First-principles data

Al₅Mg₂Pt₃ (Cmc2₁) by r²SCAN -> N(EF) with SOC 0.31 per eV per atom, atomization energy per atom with SOC 4.48 eV/atom
Sb₂Se (P2/m) by r2SCAN+rVV10 -> N(EF) with SOC 0.36 per eV per atom
Co3RuIr3 (P63/m) by r²SCAN -> N(EF) with SOC 1.01 per eV per atom, atomization energy per atom with SOC 5.52 eV/atom
Sc₃Sn₄ (Cmcm) by r²SCAN -> N(EF) with SOC 0.40 per eV per atom